Computed values

hexagonal Ti6InSn2 intermetallic [P-62m, no. 189] by DFT-LDA → unit cell volume 162.0 Å³, number of atoms in the cell 9